Crystal, Symmetry, Theory, Distance to the convex hull [meV/atom], Cohesive energy Ec [eV per atom], ρ_calc [g/cm³], DFT+SOC formation energy [eV per atom]
ReTl2KF8, P2/m, DFT (r2SCAN), 80, 3.96, 5.29, -2.301